{"formula": "perovskite potassium magnesium hydride", "xc": "r2SCAN", "remark": "without LO-TO splitting", "top zone-centre optical mode [1/cm]": 1207}
{"formula": "Ga3BP4", "sg": "P-4m2", "case": "+0.75% biaxial strain in the (001) plane", "xc": "HSE06", "remark": "without LO-TO splitting", "top zone-centre optical mode [1/cm]": 655}